DFT results

With r²SCAN+rVV10, we obtain for monoclinic cesium copper silver arsenide Cs₄CuAgAs₂ (No. 12) (for T = 300 K) a frequency below which heat is carried (50%) of 26 cm-1 and a frequency below which heat is carried (90%) of 64 cm-1.